Computed values

Compound & Space group & Functional & Unit cell volume (hexagonal axes) [Å³] & Number of atoms in the cell \\
\hline
rhombohedral strontium nitride chloride & R$\bar{3}$m & DFT-LDA & 257.6 & 12 \\